DFT results

crystal & space group & theory & result \\
\hline
ordered CdS₀.₅Se₀.₅ & R-3m & PET-OMat-S (machine-learned potential) & cell volume (hexagonal axes, 24 atoms) 534.3 Å³ \\
Mg2Hf3 & P-3m1 & PBEsol & cell volume V (Z = 1) 109.5 Å³; volume per atom 21.90 Å³ \\
CuAl₃ & P4/mmm & EAM (force field) & unit cell volume (Z = 1) 62.19 Å³; volume per atom 15.55 Å³ \\
copper zinc germanium sulfide & C2 & PBEsol & volume of the conventional unit cell (16 atoms) 291.2 Å³ \\
PtOS & P4/nmm & WC & unit cell volume (Z = 2) 75.32 Å³; volume per atom 12.55 Å³ \\
beta-gallium nitride & - & r2SCAN+D3(BJ) & unit-cell volume (8 atoms) 90.72 Å³ \\
La₆AlSb & P4/mmm & r2SCAN & unit-cell volume 249.9 Å³; number of formula units Z 1; volume per atom 31.24 Å³ \\
Sr2BN2Cl & R-3m & BEEF-vdW & unit cell volume (hexagonal axes) 388.0 Å³; number of atoms in the cell 18 \\